Calculated properties

Calculations on Ba6AgIn3 [P21/m, No. 11] with r²SCAN+rVV10 yield a conventional cell volume of 776.8 Å³ and a number of atoms in the cell of 20. With GGA-PBE, we obtain for Sb2O3 [P-3m1] a cell volume V of 507.0 Å³, a number of atoms in the cell of 20 and a volume per atom of 25.35 Å³. Calculations on Ga2AlB2Sb5 [Cm, No. 8] with GGA-PBEsol yield a conventional cell volume of 477.7 Å³ and a number of atoms in the cell of 20. Calculations on Heusler ScPd2Sn [Fm-3m] with r²SCAN+rVV10 yield a unit cell volume of 276.2 Å³ and a number of formula units Z of 4. With r²SCAN, we obtain for CoPd5Ge3 [Amm2, No. 38] a unit cell volume (18 atoms) of 263.9 Å³. With GGA-PBEsol, we obtain for CdHg4Se2Te3 [Cm, No. 8] a unit cell volume of 645.0 Å³, a number of formula units Z of 2 and a volume per atom of 32.25 Å³. Calculations on TcCo5Al4 [P4/mmm, No. 123] with r²SCAN yield a cell volume V of 117.7 Å³ and a number of atoms in the cell of 10. With r²SCAN, we obtain for Pr2CuAg [P4/mmm] a volume of the conventional unit cell (Z = 1) of 100.2 Å³.